CaZn3F8 (Cm, monoclinic) by r2SCAN => elastic shear modulus 28.0 GPa, tensile modulus 75.2 GPa, ν 0.34, density 4.11 g/cc, bulk modulus under hydrostatic loading 79.1 GPa, elastic anisotropy index Aᵁ 0.51
YScCo2Al (Imm2) by r2SCAN => elastic shear modulus 34.3 GPa, tensile modulus 91.8 GPa, ν 0.34, density 5.32 g/cc, bulk modulus under hydrostatic loading 91.7 GPa, elastic anisotropy index Aᵁ 0.58